First-principles data

Crystal & Symmetry & Theory & Remark & Result \\
\hline
C8H6O4S2W & P-1 & r2SCAN+rVV10 & - & distance between the nearest hydrogen and carbon atoms 1.09 Å; distance between the nearest carbon and oxygen atoms 1.14 Å; shortest C–C distance 1.36 Å; distance between the nearest carbon and sulfur atoms 1.73 Å; distance between the nearest tungsten and carbon atoms 2.02 Å \\
a-Ge–Te–S (40 at.% Ge, 27 at.% Te and 33 at.% S) & - & r2SCAN+rVV10 & a learned potential made the glass & mass per unit volume 4.28 g/cm3 \\